DFT results

PBEsol+SOC predicts that WNi2 (Immm) has a computed bandgap energy of 0.00 eV.

r²SCAN+rVV10 gives ordered Mg0.25Cd0.75Te (Amm2, orthorhombic) a ΔEf of -0.64 eV/atom.

HSE06+SOC predicts that electrons in the conduction band of WLi4O5 (P-1, triclinic) has a 300 K Seebeck coefficient when doped to 1e+18 carriers per cubic centimeter of -742 uV/K, a 300 K Seebeck coefficient when doped to 1e+19 carriers per cubic centimeter of -544 uV/K, a 300 K Seebeck coefficient when doped to 1e+20 carriers per cubic centimeter of -345 uV/K and a 300 K Seebeck coefficient when doped to 1e+21 carriers per cubic centimeter of -149 uV/K.

DFT (r2SCAN) gives PtSr2O4 (Pbam, orthorhombic) a C44 of 43.3 GPa, a C55 of 52.6 GPa and a C66 of 48.5 GPa.

EV93 predicts that anti-Ruddlesden–Popper Ca4As2O has a direction-averaged hole mass mh (harmonic mean) of 0.387 m₀.

DFT (r2SCAN) predicts that Sn2PdIrLa (P21/m, monoclinic) has an abs(CQ) for Pd of 109 MHz and a highest Pd NQR frequency of 32.3 MHz.

DFT (LDA) predicts that ordered Na0.25Li1.75O (Imm2, orthorhombic) (remark: doubtful: it includes the strain energy of another functional's geometry) has a Li2O–Na2O mixing energy (P42/mnm endmembers as reference) of 24.79 meV atom⁻¹.

DFT (r2SCAN) predicts that SnInPd4Ba2 (P-3m1, trigonal) has a Drude plasma energy ħΩ_p of 4.75 eV, a Fermi velocity vF (rms) of 6.76 ×10⁵ m/s, an interconnect figure of merit ρλ of 15.8 ×10⁻¹⁶ Ω m², a lowest plasma frequency ωp of 1.05 eV, a maximum plasma frequency of 5.77 eV and a ρ × λ (best axis) of 10.8 ×10⁻¹⁶ Ω m².

DFT (r2SCAN) predicts that the (111) surface of VMgN2 (P2/c, monoclinic) (terminated by VMgN2 over VMgN2) has a mean in-plane tensile surface stress of 3.9 N/m.

r²SCAN shifted to the HSE06 gap gives Ca2GeAs2 (Cmc21, orthorhombic) a n(0) of 3.53, an ε∞ of 12.5, a refractive index at 589 nm of 3.81, a long-wavelength birefringence of 0.205, a birefringence Δn at 589 nm of 0.387 and an absorption threshold for vertical transitions at α = 1 μm⁻¹ of 0.91 eV.

r²SCAN+U gives V3O4F2 (Pc, monoclinic) a minimum vanadium–oxygen bond distance d_min of 1.74 Å and a minimum vanadium–fluorine bond distance d_min of 2.07 Å.

DFT (LDA) gives HfZrC2 (P4/mmm) a mean atomic volume of 12.2 Å³/atom.

DFT (r2SCAN) gives BaNiSn3 (I4mm) a Sn 5p orbital occupancy per atom of 2.9 and a mean energy of the filled tin 5p states measured from the Fermi level of -2.82 eV.

DFT (r2SCAN) predicts that W5As4 (I4/m, tetragonal) has an interband part of Im ε(ω) at a photon energy of 0.5 eV of 32, an interband part of Im ε(ω) at a photon energy of 0.75 eV of 28, an interband part of Im ε(ω) at a photon energy of 1 eV of 26, an interband part of Im ε(ω) at a photon energy of 1.25 eV of 22, an interband part of Im ε(ω) at a photon energy of 1.5 eV of 24 and an interband part of Im ε(ω) at a photon energy of 2 eV of 23.

LAK predicts that PdPt4 (C2/m) (at 8 GPa) has a density of electronic states g(E) within roughly 0.2 eV on either side of the Fermi level of 1.702 states/eV per atom.

r²SCAN+rVV10 gives C49 ZrSi2 (021)/tetragonal SrGa4 (101) an ideal work of separation (W_sep) of 1.83 J m-2, a closest atomic contact across the interface of 2.35 Å and a work function of the film minus that of the substrate of 0.65 eV.

GLLB-SC gives ordered Mg0.25Hg0.75S (P3m1, trigonal) a direction-averaged hole mass mh (harmonic mean) of 0.235 m₀.

DFT (r2SCAN) gives LaRh2SnSb (P4/nmm) a ΔEf of -0.91 eV/atom.

DFT (r2SCAN) gives RhCoSc2 (Fm-3m, cubic) a σ_abs/V for a small spherical nanoparticle in water at λ = 400–700 nm of 16 μm²/μm³ and a σ_abs/V for a small spherical nanoparticle in water at λ = 700–1350 nm of 5.8 μm²/μm³.

HSE06, corrected for spin-orbit coupling gives Nb2SnO6 (C2/c, monoclinic) a computed direct band gap of 2.77 eV.

r²SCAN+U gives MnTiSnO6 (P42nm) a magnitude of the Mn spin magnetic moment with spin-orbit coupling of 2.62 Bohr magnetons.

r²SCAN+U predicts that Co2MgCaF8 (Cmmm, orthorhombic) has a ΔE_hull of 39 meV atom⁻¹ and a crystal density of 3.72 g/cm^3.

DFT (r2SCAN) predicts that the (010) surface of CuNi3Y4 (Pmm2, orthorhombic) (terminated by Y2Ni2 over Y2NiCu and, on the other side, terminated by Y2NiCu over Y2Ni2) has an average surface energy of 1.32 J m-2 and a directionally averaged mean tensile surface stress f of 0.6 N/m.

DFT (r2SCAN) predicts that Cu3Pd2Ti2 (C2/m, monoclinic) has an abs(CQ) for Pd of 54.7 MHz and a highest Pd NQR frequency of 14.6 MHz.